DFT results

| Compound | Symmetry | Theory | Result |
|---|---|---|---|
| SbAsBr₆ | P31c | r2SCAN+D3 | unit cell volume 564.0 Å³; number of atoms in the cell 16 |
| Hf₃Mn₂Ag | P4/mmm | GGA-PBEsol | unit cell volume 98.87 Å³; number of formula units Z 1 |